rhombohedral Ba₂Cu₆GaSi in R3̄m
functional: DFT (r2SCAN)
field gradient Vzz (Ba): -8.01 ×10²¹ V/m²
field gradient's asymmetry (Ba): 0.00
quadrupole coupling size (Ba): 45.7 MHz
highest NQR line (Ba): 22.9 MHz
field gradient Vzz (Cu): -3.39 ×10²¹ V/m²
field gradient's asymmetry (Cu): 0.61

Pd4InAl in P21/m
functional: r2SCAN+rVV10
volume: 15.3 Å³/atom

trigonal AgAsTeO₆ in P3̄1c
functional: DFT (r2SCAN)
electron mass (in the ab plane): 0.32 m_e
electron mass (along c): 0.50 m_e

monoclinic HfTeSe₄ in C2/m
functional: r2SCAN+rVV10 and r2SCAN
mean longitudinal polar phonon: 21 meV

trigonal K₃V₃O₈ in P3̄m1
functional: r2SCAN+U
percent change of axes for 1 percent of volume (a): 0.25
percent change of axes for 1 percent of volume (c): 0.49

monoclinic GeSiS₂Se₂ in C2
functional: DFT (r2SCAN)
calculated smallest direct gap: 2.212 eV

monoclinic Zn₂(SeO₄)(TeO₃) in P2₁
functional: DFT (r2SCAN)
remark: signs depend on the cell's orientation
electrons' part of the Pockels coefficient (r32): 0.42 pm/V
electrons' part of the Pockels coefficient (r22): 0.28 pm/V
electrons' part of the Pockels coefficient (r43): 0.44 pm/V
electrons' part of the Pockels coefficient (r61): -0.09 pm/V
electrons' part of the Pockels coefficient (r41): 0.11 pm/V
electrons' part of the Pockels coefficient (r52): 0.09 pm/V

orthorhombic Cs₂SiAs₂ in Ibam
functional: r2SCAN+rVV10
field gradient Vzz (Cs): -6.49 ×10²¹ V/m²
field gradient's asymmetry (Cs): 0.96
quadrupole coupling size (Cs): 0.538 MHz
highest NQR line (Cs): 0.104 MHz
field gradient Vzz (Si): 0.33 ×10²¹ V/m²
field gradient's asymmetry (Si): 0.87

monoclinic Ba₂Pd₂As in C2/m
functional: r2SCAN+rVV10
resistivity times mean free path along worst axis: 180 ×10⁻¹⁶ Ω m²

tetragonal Cs₂CuAuI₆ in I4/mmm
functional: r2SCAN+rVV10
energy above hull: 0.0 meV/atom
cohesive energy: 2.65 eV/atom
density: 5.48 g/cm³
formation energy with spin-orbit coupling: -0.818 eV/atom

orthorhombic Y₆Ir₂In in Immm
functional: DFT (r2SCAN)
states at the Fermi level: 0.70 per eV per atom

monoclinic Tl₂SrPb₂Se₄ in C2/m
functional: DFT-LDA
mean electron effective mass: 0.49 m_e

alpha-MoO₃ in Pnma, native O interstitial (Oᵢ)
functional: r2SCAN+rVV10 with HSE06 band edges
unpaired electrons (charge +2): 0.00
unpaired electrons (charge +1): 1
unpaired electrons (charge 0): 0.00
unpaired electrons (charge -2): 0.00

tetragonal La₄Cu₃Sb₈ in I4̄2m
functional: r2SCAN, for the best-conducting or the mean polarisation
remark: above a zero of ε1 at 1.78 eV that is too damped to count
energy of the lowest plasmon for the best-conducting or the mean polarisation: 14.68 eV

SrTiO₃, interstitial Cr diffusion, tetragonal, charge state +2, unpaired electrons: 4
functional: DFT (r2SCAN)
remark: The search reached its limit of time before it had tried every likely hop, so a lower path is likelier than usual; The lowest form's or the saddle's largest moves, in the smaller cell and then in HSE06, add up to over 0.8 Å, so HSE06's value is less sure; this method missed its lab check
migration barrier (in all three dimensions): 1.55 eV

ZrMnP in Pnma
functional: DFT (r2SCAN)
vibrational free energy (50 K): 45 meV/atom
vibrational free energy (100 K): 43 meV/atom
vibrational free energy (200 K): 32 meV/atom
vibrational free energy (298 K): 12 meV/atom
vibrational free energy (600 K): -93 meV/atom
vibrational free energy (1000 K): -289 meV/atom

CoSn2 in I4/mcm, Fe substituting for Co, 1 in 8
functional: HSEsol
density of states within about 0.4 eV of the Fermi level: 0.302 states/eV per atom

monoclinic C₁₂H₁₂CoN₈ in P2₁/c
functional: r2SCAN+rVV10 shifted to the HSE06 gap
onset of direct absorption at 1 per μm: 3.55 eV
calculated onset above band gap: 0.08 eV
onset of direct absorption at 10 per μm: 4.73 eV
direct absorption at 589 nm: 0.00 per μm
efficiency of an ideal solar cell 0.5 μm thick by direct absorption: 0.9 %

tetragonal TiIrPt₆BeSi in I4mm
functional: DFT (r2SCAN)
highest zone-centre line's slope with pressure: 4.12 cm⁻¹ per GPa
highest zone-centre line's Grüneisen parameter: 2.11
highest Raman-active line's slope with pressure: 4.12 cm⁻¹ per GPa
least Grüneisen parameter of a zone-centre line above 50 cm⁻¹: 1.83
bulk modulus under hydrostatic pressure: 240 GPa
highest vibration at Γ, without the longitudinal shift: 467 cm⁻¹

tetragonal Ag₂InAl₂ in P4/mbm
functional: DFT (r2SCAN)
plasma frequency: 6.32 eV
rms Fermi velocity: 9.97 ×10⁵ m/s
resistivity times mean free path: 13.0 ×10⁻¹⁶ Ω m²
lowest plasma frequency: 6.24 eV
highest plasma frequency: 6.35 eV
resistivity times mean free path along best axis: 12.1 ×10⁻¹⁶ Ω m²

monoclinic K₂LiTlI₄ in P2/m
functional: DFT (PBEsol)
lowest optical phonon at the zone centre (negative if imaginary): -53.29 cm⁻¹
mean electronic relative permittivity: 3.871
long-wavelength refractive index (mean over directions): 1.968

trigonal Y₂O₂S in P3̄m1, in the unit cell of Bi₂O₂S
functional: DFT (PBEsol)
lowest optical phonon at the zone centre (negative if imaginary): 115.9 cm⁻¹

ZnThSe3 in Cmcm
functional: DFT (r2SCAN)
net magnetic moment: 0.00 μB/atom

triclinic HfTiNi₂Si₈ in P1, neutral Si monovacancy (V_Si) (site 1 of 8), 36-site supercell, all Δμ = 0 relative to the elemental phases
functional: hybrid DFT (HSE06)
remark: doubtful: it includes the strain energy of another functional's geometry
formation energy: 0.75 eV

tetragonal In₂Te₃ in I4₁md, F replacing Te (F_Te), Wyckoff site 8b, x = 0, y = 0.24, z = 0.23, growth conditions minimizing the defect formation energy
functional: r2SCAN+rVV10 with HSE06 band edges
formation energy with Fermi level at valence band top (charge +1): 0.44 eV
formation energy with Fermi level at valence band top (charge -1): 2.11 eV

orthorhombic Ti₂Cu₄Zn in Immm
functional: DFT (r2SCAN)
width of hyperbolic range: 0.00 eV
mean interband ε2 from 800 to 2500 nm: 47

monoclinic Tl₃SbBr₆ in P2₁/c
functional: r2SCAN+rVV10
electrons per atom (filled shells, Br 4p): 5.3
band centre from the valence band top (filled shells, Br 4p): -2.46 eV

monoclinic Tl₃WF₆ in C2/m
functional: hybrid DFT (HSE06)
sizes of the largest moments within atomic spheres (W): 1.48 μB

cubic Sn(PF₆)₂ in Fd3̄m
functional: HSE06+D3
density: 2.68 g/cm³
energy above competing phases: 66 meV/atom

Ba2Pd3InSb4 in P-4m2
functional: r2SCAN+rVV10
states at Fermi level with spin-orbit coupling: 0.38 per eV per atom

HfB₂/BAs(001) contact
functional: DFT (r2SCAN)
interface energy: 2.62 J/m²

orthorhombic ScGe₂ in Cmcm
functional: DFT (r2SCAN)
shear modulus: 60 GPa
Young's modulus: 147 GPa